First-principles data

calcium oxide
functional: DFT-PBEsol
cell volume V (8 atoms): 108.4 Å³